Simulation summary

BaAg4Cu3F12 [Im-3] by r2SCAN+U → calculated direct gap Eg^dir 1.34 eV
Au2SnS3 [Cmc21] by r2SCAN+rVV10 → second-order elastic constant C11 21.4 GPa, second-order elastic constant C12 17.6 GPa, second-order elastic constant C13 15.7 GPa, second-order elastic constant C22 45.9 GPa, second-order elastic constant C23 30.5 GPa, second-order elastic constant C33 40.5 GPa